First-principles data

r2SCAN meta-GGA predicts that CrMg14Sb (P-6m2, No. 187) has a density of electronic states at εF of 0.38 per eV per atom. r2SCAN meta-GGA predicts that SnNi2Tb2 (P4/mbm, No. 127) has a DOS at the Fermi level (SOC included) of 0.55 per eV per atom. r²SCAN+rVV10 gives a-Sb53Te28S19 (at.%) (remark: a learned potential made the glass) a mass density of 5.48 g/cm^3. r²SCAN with HSE06 band edges gives antisite N on the B sublattice (NB) in CaSr2BN3 (P4/mmm, No. 123) (remark: further charges may be stable) a number of unpaired electrons (q = 0) of 0.00 and a number of unpaired electrons (q = -1) of 1. r²SCAN with spin–orbit coupling gives valence-band holes in strontium pyroantimonate weberite a maximum power factor per unit relaxation time (PF/τ) at 300 K of 13 ×10¹⁰ W/(m K² s), a maximum power factor per unit relaxation time (PF/τ) at 600 K of 21 ×10¹⁰ W/(m K² s) and a maximum power factor per unit relaxation time (PF/τ) at 900 K of 25 ×10¹⁰ W/(m K² s). r2SCAN meta-GGA predicts that liberite (lithium beryllium silicate) has a powder d_eff of 0.23 pm/V, a max. d_SHG (all polarizations parallel) of 0.54 pm/V and a Miller coefficient of 0.050 pm/V. r²SCAN+rVV10 gives Cd3Cs7Br13 (I4/mcm, No. 140) an average Cs vibrational frequency ωav of 52 cm⁻¹, an average Cd vibrational frequency ωav of 105 cm⁻¹ and an average Br vibrational frequency ωav of 83 cm⁻¹. r2SCAN meta-GGA gives RuNi3La2Si4 (P-4m2, No. 115) an average Bader charge of La of 1.52 e, an average Bader charge of Ni of -0.65 e, an average Bader charge of Ru of -1.02 e and an average Bader charge of Si of -0.02 e.